Calculated properties

r²SCAN+rVV10 predicts that Rb2Na2CeSe4 (space group C2/m) has an electron mass (along b) of 23 m_e. r²SCAN+U predicts that K2U(PO4)2 (space group P-3) has an electron mass (in the ab plane) of 9.4 m_e. r2SCAN predicts that TlFeS2 (space group C2/m) has an electron mass (normal to the bc plane) of 3.1 m_e, an electron mass (along b) of 3.4 m_e and an electron mass (along c) of 4.4 m_e. r²SCAN+rVV10 predicts that C7H10O4S2 (space group Cc) has an electron mass (along a) of 3.0 m_e, an electron mass (along b) of 6.6 m_e and an electron mass (normal to the ab plane) of 25 m_e. r²SCAN+rVV10 predicts that Sr5Ga2As6 (space group Pbam) has an electron mass (along c) of 0.17 m_e, an electron mass (along b) of 0.35 m_e and an electron mass (along a) of 1.2 m_e. r²SCAN+rVV10 gives TlInAl2Br8 (space group R-3) an electron mass (in the ab plane) of 1.2 m_e and an electron mass (along c) of 1.0 m_e. r2SCAN predicts that ZnRu2O6 (space group P4_2/mnm) has an electron mass (in the ab plane) of 1.4 m_e and an electron mass (along c) of 2.5 m_e. r²SCAN+U predicts that BaMo(AsO4)2 (space group P-3) has an electron mass (in the ab plane) of 34 m_e.